Calculated properties

In0.3125Al0.625Ga0.0625P/In0.5Ga0.5As0.25P0.75 on GaAs(110) by HSE06 + SOC → conduction-band edge of In0.5Ga0.5As0.25P0.75 above that of In0.3125Al0.625Ga0.0625P -0.036 eV, valence-band edge of In0.3125Al0.625Ga0.0625P above that of In0.5Ga0.5As0.25P0.75 -0.506 eV, theoretical energy gap of In0.3125Al0.625Ga0.0625P 2.190 eV, theoretical energy gap of In0.5Ga0.5As0.25P0.75 1.648 eV
In0.125Al0.875As/AlAs0.875Sb0.125 on GaAs(001) by HSE06 + SOC → conduction-band edge of AlAs0.875Sb0.125 above that of In0.125Al0.875As -0.086 eV, valence-band edge of In0.125Al0.875As above that of AlAs0.875Sb0.125 -0.159 eV, theoretical energy gap of In0.125Al0.875As 1.869 eV, theoretical energy gap of AlAs0.875Sb0.125 1.624 eV
AlGaN (Al fraction 0.5625)/AlGaN (Al fraction 0.375) heterojunction grown on GaN(0001) by HSE06 + SOC → conduction-band edge of Al0.375Ga0.625N above that of Al0.5625Ga0.4375N -0.209 eV, theoretical energy gap of Al0.5625Ga0.4375N 4.217 eV, theoretical energy gap of Al0.375Ga0.625N 3.881 eV
In0.25Al0.1875Ga0.5625N/AlN heterojunction grown on GaN(0001) by HSE06 + SOC → conduction-band edge of AlN above that of In0.25Al0.1875Ga0.5625N 1.82 eV, theoretical energy gap of In0.25Al0.1875Ga0.5625N 2.68 eV, theoretical energy gap of AlN 5.08 eV